First-principles data

orthorhombic Ti3SiO (space group Cmcm) | r²SCAN | line resistivity at 8 nm linewidth and 300 K (square cross-section, r2SCAN with any spin-orbit coupling correction): 36.0 micro-ohm cm | Drude relaxation time at 300 K (r2SCAN, with any spin-orbit correction): 17.3 fs | phonon-limited resistivity at 77 K from the Ziman formula (r2SCAN, including any spin-orbit correction): 2.31 micro-ohm cm | plasma frequency (r2SCAN, with any SOC correction): 3.07 eV | phonon-limited (1/ρ)(dρ/dT) at T = 300 K: 0.425 % per K | maximum-to-minimum directional resistivity ratio from r2SCAN with any spin-orbit coupling correction: 2.70
orthorhombic Ca7YPd8 (space group Pmm2) | r²SCAN | line resistivity at 8 nm linewidth and 300 K (square cross-section, r2SCAN with any spin-orbit coupling correction): 22.4 micro-ohm cm | Drude scattering time τ at 300 K: 47.1 fs | phonon-limited resistivity at 77 K from the Ziman formula (r2SCAN, including any spin-orbit correction): 1.89 micro-ohm cm | ħω_p (r²SCAN): 3.35 eV | d ln ρe-ph/dT at T = 300 K (r2SCAN, SOC-corrected where applicable): 0.346 % per K | maximum-to-minimum directional resistivity ratio from r2SCAN with any spin-orbit coupling correction: 2.29